First-principles data

Compound	Symmetry	Theory	Result
MgSn2F6	P21/c	r2SCAN	volume of the conventional unit cell 313.7 Å³; number of atoms in the cell 18; volume per atom 17.43 Å³
rhombohedral BeZn$_3$Se$_3$Te	R3m, No. 160	HSE06	volume of the conventional unit cell (hexagonal axes) 553.4 Å³; number of formula units Z 3
Ti$_3$SnC$_2$ MAX phase	P6$_3$/mmc, No. 194	r2SCAN	volume of the conventional unit cell (12 atoms) 159.4 Å³
orthorhombic Fe$_3$Ir$_5$	Cmmm, No. 65	r2SCAN	volume of the conventional unit cell 217.3 Å³; number of formula units Z 2; volume per atom 13.58 Å³